Calculated properties

When orthorhombic BaGeSe2 (space group Pmc2_1, #26) is calculated with r2SCAN+rVV10, the phonon entropy at 50 K is 27.2 J/(mol K), the phonon entropy at 100 K is 70.8 J/(mol K), the phonon entropy at 200 K is 130.8 J/(mol K), the phonon entropy at 298 K is 168.8 J/(mol K), the phonon entropy at 600 K is 237.2 J/(mol K) and the phonon entropy at 1000 K is 288.0 J/(mol K). Measurements on MgS (Fm-3m) find a heat capacity of 10.887 cal/(mol K) (298 K). When rock-salt MgS (space group Fm-3m, #225) is calculated with r2SCAN+rVV10, quasi-harmonic to first order, at constant pressure, with the electrons' part, if any, the constant-pressure heat capacity Cp at 300 K computed with the r2SCAN functional is 46.0 J/(mol K). Experiment gives unstrained Pt0.5Ni0.5 (alloy, disordered fcc, Fm-3m) a Sommerfeld coefficient of 12.81 mJ/(mol K²) (polycrystal, disordered, low-temperature specific heat). We ran PBEsol+DMFT on rhombohedral Pt-Ni compound PtNi (space group R-3m, #166) (+1% equibiaxial strain in (11-20)) and found that its coefficient of the T-linear term in the electronic heat capacity is 25.08 mJ/(mol K²). When SrSi7P10 (space group P1) is calculated with r2SCAN, the CV,m at 50 K is 67 J/(mol K), the CV,m at 100 K is 164 J/(mol K), the CV,m at 200 K is 302 J/(mol K), the CV,m at 298 K is 367 J/(mol K), the CV,m at 600 K is 425 J/(mol K) and the CV,m at 1000 K is 441 J/(mol K). We ran r2SCAN on monoclinic Pd-Cu-Ga compound Pd8Cu2Ga (space group C2/m, #12) and found that its energy above the convex hull is 25 meV per atom, its atomization energy per atom is 4.17 eV per atom, its electronic density of states at the Fermi level N(EF) is 0.85 per eV per atom, its Sommerfeld parameter γ from the bare DOS at EF is 22.0 mJ/(mol K²) and its crystal density is 11.11 g/cm³. We ran r2SCAN on orthorhombic zirconium chromium silicide (Zr2Cr4Si5) (space group Ibam, #72) and found that its energy above the convex hull is 18 meV per atom, its atomization energy per atom is 4.91 eV per atom, its electronic density of states at the Fermi level N(EF) is 0.47 per eV per atom, its Sommerfeld parameter γ from the bare DOS at EF is 12.2 mJ/(mol K²) and its crystal density is 5.70 g/cm³. When tetragonal manganese palladium boride (Mn2Pd6B) (space group P4/mmm, #123) is calculated with r2SCAN, the energy above the convex hull is 66 meV per atom, the atomization energy per atom is 4.52 eV per atom, the electronic density of states at the Fermi level N(EF) is 0.20 per eV per atom, the Sommerfeld parameter γ from the bare DOS at EF is 4.23 mJ/(mol K²) and the crystal density is 9.69 g/cm³. We ran r2SCAN+U on orthorhombic iron rhodium iridium oxide (FeRh2IrO8) (space group Cmmm, #65) and found that its energy above the convex hull is 23 meV per atom, its electronic density of states at the Fermi level N(EF) is 0.41 per eV per atom, its Sommerfeld parameter γ from the bare DOS at EF is 11.5 mJ/(mol K²), its crystal density is 7.70 g/cm³ and its SOC-corrected formation energy is -1.152 eV per atom. When orthorhombic Ba-Au-Zn compound Ba3Au2Zn (space group Pnma, #62) is calculated with r2SCAN, the energy above the convex hull is 16 meV per atom, the atomization energy per atom is 2.98 eV per atom, the electronic density of states at the Fermi level N(EF) is 0.67 per eV per atom, the Sommerfeld parameter γ from the bare DOS at EF is 9.48 mJ/(mol K²), the crystal density is 6.95 g/cm³ and the SOC-corrected formation energy is -0.582 eV per atom. When a (100) thin film of W-Rh-Cu compound WRh2Cu (film thickness ca. 8 Å, Miller indices {110} in the underlying tetragonal lattice, Ag substitution at the outermost Cu positions) is calculated with PBEsol+DMFT, the coefficient of the T-linear term in the electronic heat capacity is 12.268 mJ/(mol K²). When Li6TeO6 (space group R-3) is calculated with r2SCAN, the CV,m at 50 K is 17 J/(mol K), the CV,m at 100 K is 66 J/(mol K), the CV,m at 200 K is 170 J/(mol K), the CV,m at 298 K is 233 J/(mol K), the CV,m at 600 K is 296 J/(mol K) and the CV,m at 1000 K is 313 J/(mol K). When monoclinic Cr-Pd-Au compound Cr2PdAu6 (space group C2/m, #12) is calculated with r2SCAN, the energy above the convex hull is 0.0 meV per atom, the atomization energy per atom is 3.63 eV per atom, the electronic density of states at the Fermi level N(EF) is 0.31 per eV per atom, the Sommerfeld parameter γ from the bare DOS at EF is 6.48 mJ/(mol K²), the crystal density is 15.4 g/cm³ and the SOC-corrected formation energy is -0.127 eV per atom. We ran r2SCAN on Hf2Pd2Zn3 (space group C2/m) and found that its energy above the convex hull is 22 meV per atom, its atomization energy per atom is 4.12 eV per atom, its electronic density of states at the Fermi level N(EF) is 0.42 per eV per atom, its Sommerfeld parameter γ from the bare DOS at EF is 6.93 mJ/(mol K²), its crystal density is 11.04 g/cm³ and its SOC-corrected formation energy is -0.500 eV per atom. We ran r2SCAN on monoclinic strontium zinc ruthenium oxide (Sr2ZnRuO6) (space group P2_1/c, #14) and found that its energy above the convex hull is 10 meV per atom, its atomization energy per atom is 4.91 eV per atom, its electronic density of states at the Fermi level N(EF) is 0.47 per eV per atom, its Sommerfeld parameter γ from the bare DOS at EF is 11.1 mJ/(mol K²) and its crystal density is 5.94 g/cm³. We ran r2SCAN on tetragonal Ta-Nb-Pd compound Ta4Nb4Pd (space group I4/mmm, #139) and found that its energy above the convex hull is 0.0 meV per atom, its atomization energy per atom is 6.96 eV per atom, its electronic density of states at the Fermi level N(EF) is 0.75 per eV per atom, its Sommerfeld parameter γ from the bare DOS at EF is 15.93 mJ/(mol K²), its crystal density is 12.59 g/cm³ and its SOC-corrected formation energy is -0.111 eV per atom. We ran r2SCAN on tetragonal rubidium copper fluoride (Rb3Cu2F7) (space group I4/mmm, #139) and found that its energy above the convex hull is 30 meV per atom, its atomization energy per atom is 3.80 eV per atom, its electronic density of states at the Fermi level N(EF) is 0.16 per eV per atom, its Sommerfeld parameter γ from the bare DOS at EF is 4.4 mJ/(mol K²) and its crystal density is 4.66 g/cm³.